Computed values

Calculations on Ho₂Cr₂C₃ in #12 with DFT-r2SCAN yield a cell volume V of 185.4 Å³, a number of atoms in the cell of 14 and a volume per atom of 13.24 Å³. Calculations on B2 AlRu with PET-MAD-S 1.6 (machine-learned potential) yield a cell volume V (Z = 1) of 26.48 Å³ and a volume per atom of 13.24 Å³. With r²SCAN+rVV10, we obtain for Li₂MnS₃ in #12 a cell volume V of 374.6 Å³ and a number of formula units Z of 4. Calculations on Y₆Mg₅Al in #65 with DFT-r2SCAN yield a cell volume V of 644.6 Å³ and a number of atoms in the cell of 24. Calculations on SrPt₄Ga₂ in #136 with DFT-r2SCAN yield a cell volume V of 247.9 Å³ and a number of atoms in the cell of 14. Calculations on HfZrCoP in #11 with MACE-MPA-0 (machine-learned potential) yield a cell volume V of 130.4 Å³ and a number of atoms in the cell of 8. With DFT-PBE, we obtain for Y₂TaNO₈ in #8 a cell volume V of 306.6 Å³ and a number of atoms in the cell of 24. With DFT-r2SCAN, we obtain for Eu₂Pt₂O₇ pyrochlore a cell volume V of 1094 Å³ and a number of formula units Z of 8. Calculations on LiCa2Os3 in P63/mmc with DFT-r2SCAN yield a cell volume V (Z = 2) of 215.6 Å³ and a volume per atom of 17.97 Å³. Calculations on BiIrF₆ in #148 with DFT-r2SCAN yield a cell volume V (hexagonal axes) of 358.3 Å³ and a number of atoms in the cell of 24. With optPBE-vdW, we obtain for Mg₃Ni₂PdGa₃ in #174 (remark: doubtful: it relaxed to a cell whose proportions differ from the given one's by over 8%) a cell volume V (9 atoms) of 142.2 Å³. Calculations on HfPtNiAl in F-43m with DFT-PBEsol yield a cell volume V of 241.4 Å³ and a number of formula units Z of 4. Calculations on WMoPt₂ in #123 with DFT (LDA) yield a cell volume V of 59.18 Å³ and a number of formula units Z of 1. Calculations on SrLiCu₂ in #166 with DFT-PBEsol yield a cell volume V (hexagonal axes, Z = 3) of 246.4 Å³. Calculations on In₂Ga₃AlAs₆ in #156 with DFT-r2SCAN yield a cell volume V (12 atoms) of 295.5 Å³. Calculations on K₂Hf₃O₆(O₂) in #11 with r²SCAN0 yield a cell volume V (Z = 2) of 443.0 Å³.